First-principles data

formula & symmetry & theory & result \\
\hline
GeTeSe & P1 & r2SCAN+rVV10 & monolayer thickness excluding van der Waals radii 4.81 Å; layer-to-layer distance in the crystal 7.45 Å; minimum interatomic separation between neighbouring layers 3.76 Å \\
Mn2SCl2 & P-3m1 & r2SCAN+rVV10 & monolayer thickness excluding van der Waals radii 5.76 Å; layer strain upon isolation from the bulk 0.0 %; layer-to-layer distance in the crystal 8.76 Å; minimum interatomic separation between neighbouring layers 3.68 Å \\